First-principles data

trigonal BaGe<sub>4</sub>O<sub>9</sub> (barium tetragermanate) (#150), at 300 kelvin by DFT-r2SCAN → median mean free path of heat carriers 25 nm, thermal-conductivity-weighted median phonon group velocity 2.3 km s⁻¹, thermal-conductivity-weighted median phonon lifetime 9.3 ps